DFT results

Task: estimate the PBEsol result for Ga3Mg (#221).
Answer: lowest optical phonon frequency at Γ (imaginary shown as negative) 97.03 1/cm, isotropically averaged linear thermal expansion coefficient (TEC) at 300 K 26.53 ×10⁻⁶ K⁻¹, Grüneisen parameter at 300 K 2.047, isobaric heat capacity at 300 K 102.04 J/(mol K) and S_298.15 165.08 J/(mol K)

Q: What does PBEsol give for α-AuTi?
A: The lowest optical phonon frequency at Γ (imaginary shown as negative) is 105.4 1/cm, the isotropically averaged linear thermal expansion coefficient (TEC) at 300 K is 9.556 ×10⁻⁶ K⁻¹, the Grüneisen parameter at 300 K is 1.925, the isobaric heat capacity at 300 K is 48.42 J/(mol K) and the S_298.15 is 70.36 J/(mol K).

Q: What does PBEsol give for NZr4 (#221)?
A: The lowest optical phonon frequency at Γ (imaginary shown as negative) is 166.1 1/cm, the isotropically averaged linear thermal expansion coefficient (TEC) at 300 K is 5.814 ×10⁻⁶ K⁻¹, the Grüneisen parameter at 300 K is 1.221, the isobaric heat capacity at 300 K is 114.40 J/(mol K) and the S_298.15 is 150.45 J/(mol K).

Q: What does r2SCAN give for alpha-strontium disilicide (SrSi2)?
A: The lowest optical phonon frequency at Γ (imaginary shown as negative) is 66.51 1/cm, the isotropically averaged linear thermal expansion coefficient (TEC) at 300 K is 11.12 ×10⁻⁶ K⁻¹, the Grüneisen parameter at 300 K is 1.339, the isobaric heat capacity at 300 K is 68.49 J/(mol K) and the S_298.15 is 90.00 J/(mol K).

Q: What does r2SCAN give for BaBe2N2 (#140)?
A: The lowest optical phonon frequency at Γ (imaginary shown as negative) is 88.88 1/cm, the isotropically averaged linear thermal expansion coefficient (TEC) at 300 K is 8.634 ×10⁻⁶ K⁻¹, the linear thermal expansion coefficient parallel to the c axis at 300 K is 26.68 ×10⁻⁶ K⁻¹, the Grüneisen parameter at 300 K is 1.272, the isobaric heat capacity at 300 K is 81.00 J/(mol K) and the S_298.15 is 85.00 J/(mol K).

Task: estimate the PET-OMAD-S (machine-learned potential) result for BeCuAlSe3 (Cm).
Answer: lowest optical phonon frequency at Γ (imaginary shown as negative) 69.41 1/cm, isotropically averaged linear thermal expansion coefficient (TEC) at 300 K 7.196 ×10⁻⁶ K⁻¹, Grüneisen parameter at 300 K 0.826, isobaric heat capacity at 300 K 132.96 J/(mol K) and S_298.15 181.32 J/(mol K)

Task: estimate the PBEsol result for AlBN2 (Pmn21).
Answer: lowest optical phonon frequency at Γ (imaginary shown as negative) 280.1 1/cm, isotropically averaged linear thermal expansion coefficient (TEC) at 300 K 3.231 ×10⁻⁶ K⁻¹, Grüneisen parameter at 300 K 0.919, isobaric heat capacity at 300 K 51.40 J/(mol K) and S_298.15 30.668 J/(mol K)

Task: estimate the r2SCAN result for orthorhombic lead chloride (PbCl2) (at a pressure of 4 GPa).
Answer: lowest optical phonon frequency at Γ (imaginary shown as negative) 29.07 1/cm, isotropically averaged linear thermal expansion coefficient (TEC) at 300 K 16.59 ×10⁻⁶ K⁻¹, Grüneisen parameter at 300 K 1.601, isobaric heat capacity at 300 K 73.65 J/(mol K) and S_298.15 123.60 J/(mol K)
Experiment gives PbCl2 (C23, Pnma) at ambient pressure a heat capacity of 77.1 J/(mol K) (298.15 K). Experiment gives PbCl2 (Pnma) at ambient pressure a linear thermal expansion coefficient of 31 10⁻⁶/K (293 to 393 K). Experiment gives PbCl2 (orthorhombic, Pnma) at ambient pressure a standard entropy of 136 J/(mol K).